With r2SCAN+rVV10, we obtain for ZnB4Sb3 (P1, #1) a volume of the unit cell of 430.1 Å³ and a number of formula units Z of 3.

With DFT (r2SCAN), we obtain for GeO2 (germanium dioxide) (I41/amd, #141) a cell volume V of 124.0 Å³ and a number of formula units Z of 4.

With DFT (r2SCAN), we obtain for Sc5Si2Sb (I4/mcm, #140) a cell volume (Z = 4) of 664.3 Å³ and a volume per atom of 20.76 Å³.

With DFT (PBEsol), we obtain for Zr5MoCu2 (I4/mmm, #139) a unit cell volume (16 atoms) of 291.9 Å³ and a volume per atom of 18.24 Å³.

Calculations on Ta2Sn2S7Se (P3m1, #156) with r2SCAN+D3(BJ) yield a unit cell volume (12 atoms) of 258.2 Å³ and a volume per atom of 21.51 Å³.

Calculations on VWN3 (Pmc21) with DFT (r2SCAN) yield a unit cell volume of 388.0 Å³, a number of atoms in the cell of 40 and a volume per atom of 9.700 Å³.

With SevenNet-l3i5+D3(BJ) (machine-learned potential), we obtain for Ba2Sr3Au2O8 (Fmm2) a cell volume V of 976.2 Å³ and a number of atoms in the cell of 60.

With DFT (r2SCAN), we obtain for K3FeNp2O9 (P-3m1) a unit cell volume of 208.7 Å³ and a number of atoms in the cell of 15.

Calculations on BaPBiO6 (P312, #149) with DFT (r2SCAN) yield a unit cell volume of 131.6 Å³ and a number of formula units Z of 1.

With DFT (PBEsol), we obtain for AgSnSb (Pbca, #61) a conventional cell volume of 587.5 Å³ and a number of atoms in the cell of 24.

With DFT (r2SCAN), we obtain for RbLiS2O7 (P-1, #2) a unit-cell volume of 308.2 Å³ and a number of formula units Z of 2.

With DFT (r2SCAN), we obtain for CdZn4S5 (P3m1) a unit-cell volume of 413.4 Å³, a number of formula units Z of 2 and a volume per atom of 20.67 Å³.

Calculations on K2RbBiBr6 (Fm-3m, #225) with PET-MAD-S 1.6 (machine-learned potential) yield a cell volume V (Z = 4) of 1740 Å³ and a volume per atom of 43.50 Å³.

Calculations on NbWC (P4/nmm, #129) with DFT (PBEsol) yield a cell volume (6 atoms) of 77.27 Å³.

Calculations on ordered In1.25Al0.75Te3 (P1, #1) with r2SCAN+rVV10 yield a unit cell volume of 691.8 Å³ and a number of atoms in the cell of 20.

Calculations on rhombohedral K2Sn2O3 with DFT (LDA) yield a unit-cell volume (hexagonal axes, 21 atoms) of 413.0 Å³ and a volume per atom of 19.67 Å³.

Calculations on YTiSbO6 (P312, #149) with r2SCANh yield a unit cell volume of 111.6 Å³ and a number of atoms in the cell of 9.

Calculations on ordered TlBr0.25Cl0.75 (Im-3m, #229) with r2SCAN+rVV10 yield a volume of the conventional unit cell of 451.4 Å³, a number of atoms in the cell of 16 and a volume per atom of 28.21 Å³.

With DFT (r2SCAN), we obtain for Ag2CdGeSe3S (Cm, #8) a volume of the unit cell (16 atoms) of 408.0 Å³.

Calculations on L10 AuAg (P4/mmm, #123) with SevenNet-l3i5 (machine-learned potential) yield a unit-cell volume of 36.08 Å³ and a number of formula units Z of 1.

With DFT (r2SCAN), we obtain for gallium-I a unit cell volume (8 atoms) of 153.5 Å³ and a volume per atom of 19.19 Å³.

With r2SCAN+rVV10, we obtain for CsLi2Cl3 (I4/mmm) a conventional cell volume of 282.0 Å³, a number of formula units Z of 2 and a volume per atom of 23.50 Å³.

Calculations on Ba3HfO5 (P4/mmm, #123) with DFT (r2SCAN) yield a cell volume V (9 atoms) of 161.5 Å³.

With DFT (r2SCAN), we obtain for GaHf3N2 (P63/mmc, #194) a conventional cell volume (12 atoms) of 168.7 Å³.